Computed values

* tetragonal Zr5TaGe4 in #83: GAM unit cell volume (10 atoms) 186.7 Å³, volume per atom 18.67 Å³
* Al3Pt2 in P-3m1: GAM unit cell volume (5 atoms) 81.85 Å³
* A-type Gd2O3: HSE06 unit cell volume (5 atoms) 71.10 Å³
* rhombohedral KFe3Ti3NbO12 in #146: r2SCAN+U unit cell volume (hexagonal axes, 60 atoms) 646.2 Å³
* monoclinic HfZrF8 in #3: PBE+D3(BJ) unit cell volume 125.9 Å³, number of formula units Z 1, volume per atom 12.59 Å³
* cubic Co3Ni20B6 in #225: r²SCAN unit cell volume (116 atoms) 1109 Å³, volume per atom 9.560 Å³
* tetragonal SrUP2S8 in #135: r2SCAN+rVV10 unit cell volume (Z = 4) 1162 Å³, volume per atom 24.21 Å³
* rhombohedral BaZrP2 in #166: PBEsol unit cell volume (hexagonal axes) 286.1 Å³, number of formula units Z 3, volume per atom 23.84 Å³